Formula  Symmetry  System  Theory  Remark  Result
ordered AlAs0.5P0.5  P-4m2  -  r2SCAN  -  bulk modulus 83 GPa
holmium polonide  I4/mmm  (001) in-plane biaxial strain of +3%  PBEsol  -  lattice constant c 6.532 Å; density 9.156 g/cm³; mean distance to the nearest neighbour 3.167 Å; shortest distance from Ho to its first shell of neighbours 3.167 Å
ordered Ta1.5Nb0.5Ru  Pm  -  PBEsol  -  volume 16.2 Å³/atom
double perovskite barium manganese tungstate  Fm-3m  -  r2SCAN+U  -  mean Bader basin volume (Ba) 21.7 Å³; mean Bader basin volume (Mn) 9.5 Å³; mean Bader basin volume (W) 8.4 Å³; mean Bader basin volume (O) 12.9 Å³
Cs2Ce2US6  C2/m  -  r2SCAN+rVV10  -  site moments (Ce) 0.99 μB; site moments (U) 1.91 μB
As2 P6 Sr5  C2/m  conduction-band electrons  r2SCAN+SOC  -  highest power factor over relaxation time (300 K) 17 ×10¹⁰ W/(m K² s); highest power factor over relaxation time (600 K) 34 ×10¹⁰ W/(m K² s); highest power factor over relaxation time (900 K) 43 ×10¹⁰ W/(m K² s)
interface between MgO0.73N0.18 and InAlAs2  -  -  dielectric-dependent PBE0  a learned potential made the glass; this method failed its lab check  calculated insulator gap 3.819 eV
osmium disilicide  C2/m  holes in the valence band  HSE06+SOC  -  Seebeck coefficient at 300 K (doping 1e+18 per cm³) 449 μV/K; Seebeck coefficient at 300 K (doping 1e+19 per cm³) 384 μV/K; Seebeck coefficient at 300 K (doping 1e+20 per cm³) 194 μV/K; Seebeck coefficient at 300 K (doping 1e+21 per cm³) 40 μV/K
Ge4 Ni5 Sr2  C2/m  -  r2SCAN  -  absorption of a small sphere in water (400 to 700 nm) 25 μm²/μm³; absorption of a small sphere in water (700 to 1350 nm) 6.7 μm²/μm³
C18H18Br2O10  P-1  -  r2SCAN+rVV10  -  electron mass (at 2° from a) 3.7 m_e; electron mass (at 10° from b) 32 m_e
Bi5 Nb3 O15  Pnc2  -  r2SCAN+rVV10  -  calculated least direct gap 1.72 eV; calculated band gap with spin-orbit coupling 1.81 eV
Mg3V2O8  R-3m  -  strained cells' stresses (r2SCAN)  -  longitudinal modulus, as AMSET was given it 220 GPa
Ga2 Ge1 Mg1  P4/mmm  -  r2SCAN  -  colour CIELAB (L*) 93; colour CIELAB (a*) 0.00; colour CIELAB (b*) 3; colour CIELAB (C*) 3
K2 P3  Fddd  K 2p3/2 XPS peak  HSE06  -  binding energy from the valence band top 292.29 eV
Bi1 Ca4 N1 Sb1  I4mm  -  r2SCAN+rVV10  -  mean Bader charge (Ca) 1.39 e; mean Bader charge (Bi) -1.76 e; mean Bader charge (Sb) -1.88 e; mean Bader charge (N) -1.92 e
Ba1 La2 O7 Ru1  P21/c  -  r2SCAN  -  distance to the next valence band of its spin 0.01 eV
(101) B2 Fe1 Mn2 surface  P4/mbm  slab thickness = 5.1 Å  PBEsol  -  density of states within about 0.2 eV of the Fermi level 0.794 states/eV per atom; spin polarisation near the Fermi level 16.24 %; largest spin moment on one atom 2.946 μB
K2 Sb2 Se5  P-1  -  r2SCAN+rVV10  -  electrons per atom (filled shells, K 3p) 6.0; band centre from the valence band top (filled shells, K 3p) -14.11 eV; electrons per atom (filled shells, Sb 5s) 1.8; band centre from the valence band top (filled shells, Sb 5s) -8.88 eV; electrons per atom (filled shells, Sb 5p) 2.6; electrons per atom (filled shells, Se 4p) 4.6
palladium selenate  C2/c  oxygen vacancy defect (VO), site (0.18, 0.08, 0.78), multiplicity 8, Wyckoff letter f  r2SCAN with HSE06 band edges  further charges may be stable  transition level above valence band (0/-1) 2.25 eV; transition level below conduction band (0/-1) 1.05 eV
Pd3TlH  Pm-3m  -  r2SCAN  -  absorption of a small sphere in water (400 to 700 nm) 15 μm²/μm³; absorption of a small sphere in water (700 to 1350 nm) 1.3 μm²/μm³
Bi3 Fe2  R-3c  -  r2SCAN+SOC  -  orbital moments (spins along c, Fe) 0.197 μB; orbital moments (spins along a, Fe) 0.169 μB
ZrSi2(010) [Cmcm] deposited on ZrO2(111) [Fm-3m]  -  -  r2SCAN+rVV10  this method failed a lab check: work of separation  work of separation 1.64 J/m²
Ba1 Cu2 Rh3  P6/mmm  -  r2SCAN  -  states at the Fermi level per eV per atom of its element (Ba 5d) 0.14; states at the Fermi level per eV per atom of its element (Rh 4d) 0.87; states at the Fermi level per eV per atom of its element (Cu 3d) 0.19
Mo3 V1  Fm-3m  -  r2SCAN  -  nearest neighbours (Mo–Mo) 2.69 Å; nearest neighbours (V–Mo) 2.69 Å